Al4NAsSb2 (R3m)
functional: PET-OMAD-S (machine-learned potential)
cell volume (hexagonal axes, Z = 3): 534.7 Å³

calcium silver gallium silicide CaAgGa₂Si (Imm2, #44)
functional: DFT (r2SCAN)
cell volume: 193.1 Å³
number of formula units Z: 2